Computed values

ZrVRu2 (P4/mmm) by r2SCAN (remark: doubtful: two programs disagree under PBEsol) => lattice constant c 6.446 Å